DFT results

YGa3As2N2 [Pmm2] by PET-MAD-S 1.6 (machine-learned potential) => mixing energy relative to YGa3N4 and YGa3As4 in the Pmm2 structure 131.1 meV atom⁻¹